Task: estimate the r2SCAN+rVV10 result for amorphous C69H31 at 1.988 g/cm³ (remark: a learned potential made the glass; this method failed its lab check; its conductivities tend to be low).
Answer: Allen-Feldman thermal conductivity (100 K) 0.401 W/(m K), Allen-Feldman thermal conductivity (150 K) 0.664 W/(m K), Allen-Feldman thermal conductivity (200 K) 0.905 W/(m K), Allen-Feldman thermal conductivity (250 K) 1.11 W/(m K), Allen-Feldman thermal conductivity (400 K) 1.56 W/(m K) and Allen-Feldman thermal conductivity (500 K) 1.75 W/(m K)

Task: estimate the r2SCAN+rVV10 result for SiO$_{2}$-ZrO$_{2}$ glass (molar ratio 92:8) (remark: a learned potential made the glass; this method failed its lab check; its conductivities tend to be low).
Answer: Allen-Feldman thermal conductivity (100 K) 0.455 W/(m K), Allen-Feldman thermal conductivity (150 K) 0.623 W/(m K), Allen-Feldman thermal conductivity (200 K) 0.738 W/(m K), Allen-Feldman thermal conductivity (250 K) 0.821 W/(m K), Allen-Feldman thermal conductivity (400 K) 0.971 W/(m K) and Allen-Feldman thermal conductivity (500 K) 1.03 W/(m K)

Task: estimate the r2SCAN+rVV10 result for amorphous Hf74Ti14La12 oxide (remark: a learned potential made the glass; this method failed its lab check; its conductivities tend to be low).
Answer: Allen-Feldman thermal conductivity (600 K) 0.949 W/(m K)

Q: What does r2SCAN+rVV10 give for Si$_{0.81}$Ca$_{0.19}$O$_{0.94}$N$_{0.58}$ glass (remark: a learned potential made the glass; the cells have voids; this method failed its lab check; its conductivities tend to be low)?
A: The Allen-Feldman thermal conductivity (100 K) is 0.430 W/(m K), the Allen-Feldman thermal conductivity (150 K) is 0.633 W/(m K), the Allen-Feldman thermal conductivity (200 K) is 0.779 W/(m K), the Allen-Feldman thermal conductivity (250 K) is 0.886 W/(m K), the Allen-Feldman thermal conductivity (400 K) is 1.07 W/(m K) and the Allen-Feldman thermal conductivity (500 K) is 1.14 W/(m K).

Q: What does r2SCAN+rVV10 give for HfO$_{2}$–La$_{2}$O$_{3}$–TiO$_{2}$ glass (66.3 mol% HfO$_{2}$, 12.4 mol% La$_{2}$O$_{3}$, 21.3 mol% TiO$_{2}$) (remark: a learned potential made the glass; this method failed its lab check; its conductivities tend to be low)?
A: The Allen-Feldman thermal conductivity (600 K) is 0.930 W/(m K).

Task: estimate the r2SCAN+rVV10 result for In$_{11}$Sb$_{34}$Te$_{55}$ glass (at.%) (remark: a learned potential made the glass; this method failed its lab check; its conductivities tend to be low).
Answer: Allen-Feldman thermal conductivity (100 K) 0.149 W/(m K), Allen-Feldman thermal conductivity (150 K) 0.155 W/(m K), Allen-Feldman thermal conductivity (200 K) 0.157 W/(m K), Allen-Feldman thermal conductivity (250 K) 0.158 W/(m K), Allen-Feldman thermal conductivity (400 K) 0.160 W/(m K) and Allen-Feldman thermal conductivity (500 K) 0.160 W/(m K)

Q: What does r2SCAN+rVV10 give for H$_{26}$N$_{17}$Si$_{57}$ glass (2.243 g/cm3) (remark: a learned potential made the glass; this method failed its lab check; its conductivities tend to be low)?
A: The Allen-Feldman thermal conductivity (100 K) is 0.354 W/(m K), the Allen-Feldman thermal conductivity (150 K) is 0.475 W/(m K), the Allen-Feldman thermal conductivity (200 K) is 0.551 W/(m K), the Allen-Feldman thermal conductivity (250 K) is 0.601 W/(m K), the Allen-Feldman thermal conductivity (400 K) is 0.675 W/(m K) and the Allen-Feldman thermal conductivity (500 K) is 0.698 W/(m K).

Task: estimate the r2SCAN+rVV10 result for Al$_{2}$O$_{3}$–HfO$_{2}$–ZrO$_{2}$–Y$_{2}$O$_{3}$ glass (59.5 mol% Al$_{2}$O$_{3}$, 19.8 mol% HfO$_{2}$, 14.9 mol% ZrO$_{2}$, 5.8 mol% Y$_{2}$O$_{3}$) (remark: a learned potential made the glass; this method failed its lab check; its conductivities tend to be low).
Answer: Allen-Feldman thermal conductivity (600 K) 1.37 W/(m K)

Q: What does r2SCAN+rVV10 give for amorphous Sb55Ge10Te26Se9 (remark: a learned potential made the glass; this method failed its lab check; its conductivities tend to be low)?
A: The Allen-Feldman thermal conductivity (600 K) is 0.156 W/(m K).

Task: estimate the r2SCAN+rVV10 result for Ta$_{2}$O$_{5}$–ZrO$_{2}$–Al$_{2}$O$_{3}$ glass (33.1 mol% Ta$_{2}$O$_{5}$, 49.6 mol% ZrO$_{2}$, 17.3 mol% Al$_{2}$O$_{3}$) (remark: a learned potential made the glass; this method failed its lab check; its conductivities tend to be low).
Answer: Allen-Feldman thermal conductivity (100 K) 0.395 W/(m K), Allen-Feldman thermal conductivity (150 K) 0.553 W/(m K), Allen-Feldman thermal conductivity (200 K) 0.671 W/(m K), Allen-Feldman thermal conductivity (250 K) 0.758 W/(m K), Allen-Feldman thermal conductivity (400 K) 0.905 W/(m K) and Allen-Feldman thermal conductivity (500 K) 0.953 W/(m K)

Task: estimate the r2SCAN+rVV10 result for SiO$_{2}$–TeO$_{2}$ glass (74 mol% SiO$_{2}$, 26 mol% TeO$_{2}$) (remark: a learned potential made the glass; this method failed its lab check; its conductivities tend to be low).
Answer: Allen-Feldman thermal conductivity (600 K) 0.864 W/(m K)

Q: What does r2SCAN+rVV10 give for ZnO–In$_{2}$O$_{3}$–SnO$_{2}$–Ga$_{2}$O$_{3}$ glass (62.4 mol% ZnO, 12.7 mol% In$_{2}$O$_{3}$, 22 mol% SnO$_{2}$, 2.9 mol% Ga$_{2}$O$_{3}$) (remark: a learned potential made the glass; this method failed its lab check; its conductivities tend to be low)?
A: The Allen-Feldman thermal conductivity (600 K) is 0.890 W/(m K).

Task: estimate the r2SCAN+rVV10 result for B$_{47}$H$_{12}$N$_{41}$ glass (2.816 g/cm3) (remark: a learned potential made the glass; the glass is under strong stress; this method failed its lab check; its conductivities tend to be low).
Answer: Allen-Feldman thermal conductivity (600 K) 2.82 W/(m K)

Q: What does r2SCAN+rVV10 give for ZnO-In$_{2}$O$_{3}$-SnO$_{2}$ glass (molar ratio 84.5:7:8.6) (remark: a learned potential made the glass; this method failed its lab check; its conductivities tend to be low)?
A: The Allen-Feldman thermal conductivity (600 K) is 0.892 W/(m K).

Task: estimate the r2SCAN+rVV10 result for C$_{83}$Si$_{17}$ glass (2.499 g/cm3) (remark: a learned potential made the glass; this method failed its lab check; its conductivities tend to be low).
Answer: Allen-Feldman thermal conductivity (600 K) 1.79 W/(m K)

Task: estimate the r2SCAN+rVV10 result for SiO$_{2}$–CaO–Y$_{2}$O$_{3}$ glass (59.6 mol% SiO$_{2}$, 34 mol% CaO, 6.4 mol% Y$_{2}$O$_{3}$) (remark: a learned potential made the glass; this method failed its lab check; its conductivities tend to be low).
Answer: Allen-Feldman thermal conductivity (100 K) 0.433 W/(m K), Allen-Feldman thermal conductivity (150 K) 0.580 W/(m K), Allen-Feldman thermal conductivity (200 K) 0.675 W/(m K), Allen-Feldman thermal conductivity (250 K) 0.740 W/(m K), Allen-Feldman thermal conductivity (400 K) 0.851 W/(m K) and Allen-Feldman thermal conductivity (500 K) 0.890 W/(m K)

Q: What does r2SCAN+rVV10 give for silicon zirconium magnesium oxynitride glass (Zr/(Si+Zr+Mg) = 0.22, Mg/(Si+Zr+Mg) = 0.21, N/(N+O) = 0.05) (remark: a learned potential made the glass; this method failed its lab check; its conductivities tend to be low)?
A: The Allen-Feldman thermal conductivity (100 K) is 0.433 W/(m K), the Allen-Feldman thermal conductivity (150 K) is 0.610 W/(m K), the Allen-Feldman thermal conductivity (200 K) is 0.732 W/(m K), the Allen-Feldman thermal conductivity (250 K) is 0.819 W/(m K), the Allen-Feldman thermal conductivity (400 K) is 0.969 W/(m K) and the Allen-Feldman thermal conductivity (500 K) is 1.02 W/(m K).

Task: estimate the r2SCAN+rVV10 result for C$_{51}$H$_{49}$ glass (2.213 g/cm3) (remark: a learned potential made the glass; the glass is under strong stress; this method failed its lab check; its conductivities tend to be low).
Answer: Allen-Feldman thermal conductivity (100 K) 0.395 W/(m K), Allen-Feldman thermal conductivity (150 K) 0.671 W/(m K), Allen-Feldman thermal conductivity (200 K) 0.913 W/(m K), Allen-Feldman thermal conductivity (250 K) 1.12 W/(m K), Allen-Feldman thermal conductivity (400 K) 1.57 W/(m K) and Allen-Feldman thermal conductivity (500 K) 1.77 W/(m K)

Task: estimate the r2SCAN+rVV10 result for Si$_{0.6}$La$_{0.24}$Al$_{0.16}$O$_{0.57}$N$_{0.82}$ glass (remark: a learned potential made the glass; this method failed its lab check; its conductivities tend to be low).
Answer: Allen-Feldman thermal conductivity (100 K) 0.347 W/(m K), Allen-Feldman thermal conductivity (150 K) 0.521 W/(m K), Allen-Feldman thermal conductivity (200 K) 0.653 W/(m K), Allen-Feldman thermal conductivity (250 K) 0.752 W/(m K), Allen-Feldman thermal conductivity (400 K) 0.924 W/(m K) and Allen-Feldman thermal conductivity (500 K) 0.984 W/(m K)

Q: What does r2SCAN+rVV10 give for SiO$_{2}$–B$_{2}$O$_{3}$–Al$_{2}$O$_{3}$ glass (67.5 mol% SiO$_{2}$, 20.5 mol% B$_{2}$O$_{3}$, 11.9 mol% Al$_{2}$O$_{3}$) (remark: a learned potential made the glass; this method failed its lab check; its conductivities tend to be low)?
A: The Allen-Feldman thermal conductivity (100 K) is 0.383 W/(m K), the Allen-Feldman thermal conductivity (150 K) is 0.527 W/(m K), the Allen-Feldman thermal conductivity (200 K) is 0.630 W/(m K), the Allen-Feldman thermal conductivity (250 K) is 0.706 W/(m K), the Allen-Feldman thermal conductivity (400 K) is 0.846 W/(m K) and the Allen-Feldman thermal conductivity (500 K) is 0.898 W/(m K).

Task: estimate the r2SCAN+rVV10 result for SiO$_{2}$–Li$_{2}$O glass (88.3 mol% SiO$_{2}$, 11.7 mol% Li$_{2}$O) (remark: a learned potential made the glass; this method failed its lab check; its conductivities tend to be low).
Answer: Allen-Feldman thermal conductivity (600 K) 1.16 W/(m K)

Task: estimate the r2SCAN+rVV10 result for Ta$_{2}$O$_{5}$–Bi$_{2}$O$_{3}$–ZnO–TiO$_{2}$ glass (49.6 mol% Ta$_{2}$O$_{5}$, 21.4 mol% Bi$_{2}$O$_{3}$, 15.4 mol% ZnO, 13.7 mol% TiO$_{2}$) (remark: a learned potential made the glass; this method failed its lab check; its conductivities tend to be low).
Answer: Allen-Feldman thermal conductivity (100 K) 0.314 W/(m K), Allen-Feldman thermal conductivity (150 K) 0.424 W/(m K), Allen-Feldman thermal conductivity (200 K) 0.506 W/(m K), Allen-Feldman thermal conductivity (250 K) 0.566 W/(m K), Allen-Feldman thermal conductivity (400 K) 0.668 W/(m K) and Allen-Feldman thermal conductivity (500 K) 0.701 W/(m K)

Task: estimate the r2SCAN+rVV10 result for ZnO–Ga$_{2}$O$_{3}$ glass (76.5 mol% ZnO, 23.5 mol% Ga$_{2}$O$_{3}$) (remark: a learned potential made the glass; this method failed its lab check; its conductivities tend to be low).
Answer: Allen-Feldman thermal conductivity (600 K) 0.884 W/(m K)

Task: estimate the r2SCAN+rVV10 result for amorphous As29Ga18S53 (remark: a learned potential made the glass; this method failed its lab check; its conductivities tend to be low).
Answer: Allen-Feldman thermal conductivity (100 K) 0.187 W/(m K), Allen-Feldman thermal conductivity (150 K) 0.207 W/(m K), Allen-Feldman thermal conductivity (200 K) 0.217 W/(m K), Allen-Feldman thermal conductivity (250 K) 0.222 W/(m K), Allen-Feldman thermal conductivity (400 K) 0.229 W/(m K) and Allen-Feldman thermal conductivity (500 K) 0.231 W/(m K)